r2SCAN predicts that monoclinic Bi₃SbO₂Se₄ in #8 has a static dielectric constant of 78.4.
r2SCAN+U+rVV10 predicts that triclinic Fe₃(SO₄)₄·14H₂O in #2 has a calculated band gap of 0.11 eV.
r2SCAN+rVV10 predicts that triclinic Tl₃RuBr₇ in #1 has a distance to the next valence band of its spin of 0.25 eV.
r2SCAN+rVV10 shifted to the HSE06 gap predicts that orthorhombic Sr₃SiO in #62 has a refractive index at long wavelengths of 3.33, an electronic permittivity of 11.1, a refractive index at 589 nm of 3.48, a birefringence at long wavelengths of 0.024, a birefringence at 589 nm of 0.065 and an onset of direct absorption at 1 per μm of 0.75 eV.
HSE06 predicts that monoclinic CsRbZn₂I₆ in #8 has a calculated band gap of 4.19 eV.
r2SCAN gives Pd(SeO3)2 in P21/c a field gradient Vzz (Se) of -34.2 ×10²¹ V/m² and a field gradient's asymmetry (Se) of 0.07.
Boltzmann equation in PBEsol predicts that cubic La₃BiO₆ in #199 (temperature: 300) has a mean width of the phonons, as a share of their frequency, at 300 K by the Boltzmann equation in PBEsol of 15.87 %.
HSE06 predicts that rhombohedral SrCu₆F₈ in #148 ((0001) plane strained biaxially by +2.25%) has a calculated smallest direct gap of 2.000 eV.
r2SCAN+U+rVV10 predicts that FeRhO2(SO4) in P21/c (remark: the magnetic order is undecided) has a largest atomic moment of 3.79 μB, a magnetisation of 0.06 T, a size of the spin polarisation at Fermi level of 92 % and a lead of parallel spins over the best other order of -7 meV per magnetic atom.
SCAN+rVV10 gives rhombohedral Sb₄AlN₅ in #160 (constrained to the In₄AlN₅ lattice) a density of states within about 0.2 eV of the Fermi level of 0.317 states/eV per atom.
HSE06 predicts that Ti13Se24 in P-1 has a calculated band gap of 0.00 eV.
HSE06 predicts that a (1 0 1)-oriented surface of tetragonal RhSbO₄ in #109 (top layer O, then RhO₂, from the bulk band edges) has a surface ionization energy of 7.63 eV.